Calculated properties

r²SCAN+rVV10 gives Mg₂YNbO₆ in R3 a cell volume (hexagonal axes) of 344.9 Å³ and a number of atoms in the cell of 30.
r2SCAN gives Pt₂B in P6₃/mmc a unit cell volume of 76.74 Å³ and a number of formula units Z of 2.
r2SCAN gives ordered Mg₀.₅Zn₀.₅Cu₃ in P4/mmm a cell volume (8 atoms) of 99.60 Å³.
OFR2 gives Rb₂CaF₂I₂ in I4/mmm a cell volume of 394.6 Å³ and a number of atoms in the cell of 14.